Simulation summary

HSE run on monoclinic ordered In1.5Al0.5NAs (Cm, monoclinic) (remark: doubtful: it includes the strain energy of another functional's geometry) finished: E_f = -0.09 eV/atom
r²SCAN run on tetragonal Au5Bi4 (I4/mmm, tetragonal) finished: E_f = 0.10 eV/atom
r²SCAN run on monoclinic ordered In0.125Ga0.375Al0.5As (C2, monoclinic) finished: E_f = -0.52 eV/atom
r2SCAN+rVV10 run on monoclinic Cu2CdSiTeSe3 (Cm, monoclinic) finished: E_f = -0.38 eV/atom
r²SCAN run on trigonal HfTiN (P3m1, trigonal) finished: E_f = -1.35 eV/atom
r2SCAN+rVV10 run on trigonal KLi2AcSb2 (P-3m1, trigonal) finished: E_f = -0.98 eV/atom
r²SCAN run on monoclinic RbSmGaH7 (P21/c, monoclinic) finished: E_f = -0.38 eV/atom
BLYP run on monoclinic PbGe2Se3 (P21/m, monoclinic) (remark: doubtful: it includes the strain energy of another functional's geometry) finished: E_f = -0.19 eV/atom
r²SCAN run on rhombohedral Fe12As5 (R32, rhombohedral) finished: E_f = 0.00 eV/atom
PET-MAD-S 1.6+D3(BJ) (machine-learned potential) run on cubic SrB6 (Pm-3m, cubic) finished: E_f = -0.55 eV/atom [measured: formation enthalpy = -50.4 kcal/mol (298 K)]
SevenNet-0 (machine-learned potential) run on hexagonal LuTaP2 (P63/mmc, hexagonal) finished: E_f = -1.04 eV/atom
r²SCAN run on rhombohedral Y2SeF4 (R-3m, rhombohedral) finished: E_f = -3.92 eV/atom
r²SCAN run on orthorhombic La2RuIrGe4 (Amm2, orthorhombic) finished: E_f = -0.79 eV/atom
r²SCAN run on orthorhombic ordered BaPdSi0.5Ge2.5 (Amm2, orthorhombic) finished: E_f = -0.57 eV/atom
RPA@r2SCAN run on tetragonal MoVIr2 (P4/mmm, tetragonal) finished: E_f = -0.42 eV/atom
r2SCAN+U run on rhombohedral Ba4Mn3AmO12 (R-3m, rhombohedral) finished: E_f = -2.71 eV/atom
r2SCAN+U run on monoclinic Ni2IO6 (C2, monoclinic) finished: E_f = -0.72 eV/atom
r²SCAN run on tetragonal SrCoIrAs2 (I-4m2, tetragonal) finished: E_f = -0.65 eV/atom
r²SCAN run on monoclinic Y6SeS5 (C2/m, monoclinic) finished: E_f = -2.22 eV/atom
r²SCAN run on orthorhombic EuPdIn (Pnma, orthorhombic) finished: E_f = -0.78 eV/atom
r2SCAN+rVV10 run on P2Te2S (R-3m) (remark: doubtful: it includes the strain energy of another functional's geometry) finished: E_f = 0.13 eV/atom
r2SCAN+U run on monoclinic Zn3FeO4 (Pm, monoclinic) finished: E_f = -1.62 eV/atom
MACE-MPA-0 (machine-learned potential) run on rhombohedral Ga7PAs6 (R3m, rhombohedral) finished: E_f = -0.36 eV/atom
r2SCAN+rVV10 run on hexagonal Pd5In (P-62m, hexagonal) finished: E_f = -0.35 eV/atom